Computed values

crystal & symmetry & functional & unit cell volume [Å³] & number of atoms in the cell \\
\hline
Zr2(PO4)2(SeO4) & Pc & r2SCAN+rVV10 & 993.5 & 68 \\